Computed values

r2SCAN+rVV10 predicts that CsIn₂Sb₂ [I4/mmm] has a unit cell volume of 368.7 Å³, a number of atoms in the cell of 10 and a volume per atom of 36.87 Å³.
r2SCAN meta-GGA predicts that Ti2IrAl3 [Cmmm] has a unit cell volume of 181.7 Å³, a number of atoms in the cell of 12 and a volume per atom of 15.14 Å³.
r2SCAN meta-GGA gives Ba6SnSiO2 [P4/mmm] a unit cell volume of 317.4 Å³ and a number of atoms in the cell of 10.
BEEF-vdW predicts that B₄C [Cm] has a cell volume V of 218.4 Å³ and a number of atoms in the cell of 30.
TPSS predicts that AgSn2 [I4/mmm] has a volume of the conventional unit cell (6 atoms) of 140.6 Å³.
r2SCAN meta-GGA gives Ag7Al3 [C2/m] a unit cell volume (20 atoms) of 330.6 Å³.
r2SCANh gives As₂Ba₄Te [I4̄2d] a conventional cell volume (28 atoms) of 1048 Å³.
PET-OMAD-S (machine-learned potential) predicts that Hf₃N₈Si₃ [R3̄m] has a volume of the unit cell (hexagonal axes, Z = 3) of 450.5 Å³.
r2SCAN meta-GGA predicts that V3Se [Pm-3n] has a conventional cell volume of 104.3 Å³ and a number of atoms in the cell of 8.
rVV10 predicts that Bi₂Pb₂STe₄ [R3m] has a volume of the conventional unit cell (hexagonal axes, 27 atoms) of 945.1 Å³ and a volume per atom of 35.00 Å³.
DFT (PBEsol) gives Ag2InSnSb2 [R3m] a unit cell volume (hexagonal axes) of 449.6 Å³, a number of formula units Z of 3 and a volume per atom of 24.98 Å³.
r2SCAN meta-GGA predicts that Lu7Y8CuO16(O2)8 [P1] has a unit-cell volume of 600.0 Å³, a number of atoms in the cell of 48 and a volume per atom of 12.50 Å³.
optPBE-vdW predicts that Ge₂TaV₂ [P4/mbm] has a cell volume V (10 atoms) of 151.5 Å³ and a volume per atom of 15.15 Å³.
r2SCAN+U gives O₆Sr₂TcV [Cmmm] a unit cell volume (40 atoms) of 476.0 Å³.
HSE06 hybrid DFT predicts that AlO₂Tl [I4̄2d] has a conventional cell volume of 244.5 Å³, a number of formula units Z of 4 and a volume per atom of 15.28 Å³.
r2SCAN meta-GGA gives Ga₂HfPt [Cmcm] a unit cell volume (16 atoms) of 264.9 Å³.